First-principles data

BaTi₃O₆ (barium titanium oxide) in C2/m
functional: r²SCAN+rVV10
unit-cell volume: 286.6 Å³
number of formula units Z: 2

body-centered cubic gold
functional: TPSS
unit-cell volume: 35.06 Å³
number of atoms in the cell: 2

Pr-Sn compound PrSn₂ in Cmmm
functional: MACE-MPA-0 (machine-learned potential)
remark: doubtful: it relaxed to a cell whose proportions differ from the given one's by over 8%
unit-cell volume: 337.6 Å³
number of atoms in the cell: 12
volume per atom: 28.13 Å³

CuAg3Cd2Ge2Se4Te4 in P1
functional: r²SCAN
unit-cell volume: 452.1 Å³
number of formula units Z: 1

La-Ag-Au-Sn compound La₂AgAu₃Sn₄ in P-4m2
functional: r²SCAN
unit-cell volume (Z = 1): 244.6 Å³

Cd₃Hg₃S₃TeSe₂ in P31m
functional: Stillinger-Weber (force field)
unit-cell volume: 327.0 Å³
number of formula units Z: 1

Ga2Sb4N3As3 in Pmm2
functional: r²SCAN
unit-cell volume (Z = 1): 243.2 Å³

InGaO₂Cl₂ in P2/c
functional: r²SCAN+rVV10
unit-cell volume: 210.8 Å³
number of formula units Z: 2

Zn₂AsN₃ in Cmc2₁
functional: r²SCAN
unit-cell volume: 275.6 Å³
number of atoms in the cell: 24

LaCO in C2/m
functional: r²SCANh
unit-cell volume (12 atoms): 207.0 Å³
volume per atom: 17.25 Å³

Mg-Au-Zn compound Mg₂Au₃Zn₂ in Cmmm
functional: r²SCAN
unit-cell volume: 240.2 Å³
number of formula units Z: 2
volume per atom: 17.16 Å³

Ag₂PbGeS₄ in Ama2
functional: PBEsol
unit-cell volume: 771.8 Å³
number of formula units Z: 4

MoTaS₃Se in P3m1
functional: PBE+D3(BJ)
unit-cell volume (Z = 1): 111.7 Å³
volume per atom: 18.62 Å³

SrLa₄Ti₄O₁₅ (strontium lanthanum titanium oxide) in P3c1
functional: r²SCAN
unit-cell volume: 596.6 Å³
number of formula units Z: 2

Rh₄SiB in C2/c
functional: r²SCAN
unit-cell volume (24 atoms): 315.6 Å³
volume per atom: 13.15 Å³

HfAu in P4/nmm
functional: PBE
unit-cell volume (4 atoms): 78.64 Å³